Simulation summary

[r²SCAN+rVV10] Sb(0001) on La2SiO5(100) (X1 oxyorthosilicate structure) (remark: this method failed a lab check: a work of adhesion's change between two substrates): work of separation = 0.400 J/m^2, work of adhesion (capped at twice the metal surface energy) = 0.398 J/m^2